## ZnO
r2SCAN, of the electrons alone, at long wavelengths results
birefringence: 0.015
optical refractive index: 2.091
experiment: size of the birefringence 0.016 (zincite, at 589 nm, uniaxial positive), refractive index 2.029 (at 589 nm)

## ordered LiSr0.5Ca0.5CuSiS4 in P1
r2SCAN, of the electrons alone, at long wavelengths results
birefringence: 0.038
optical refractive index: 2.248

## ordered ZnSe0.2S0.8 in I-4m2
r2SCANh, of the electrons alone, at long wavelengths results
birefringence: 0.001
optical refractive index: 2.311

## KHI2 in Immm
r2SCANh, of the electrons alone, at long wavelengths results
birefringence: 0.500
optical refractive index: 1.750

## Ag2AlBO4 in I-4
B3LYP, of the electrons alone, at long wavelengths results
birefringence: 0.018
optical refractive index: 1.955

## La3SbO7 in Cmcm
r2SCANh, of the electrons alone, at long wavelengths results
birefringence: 0.030
optical refractive index: 1.996